DFT results

SevenNet-0 (machine-learned potential) gives In3Ga4Sb3As4 in R3m, No. 160 a conventional cell volume (hexagonal axes, Z = 3) of 1214 Å³.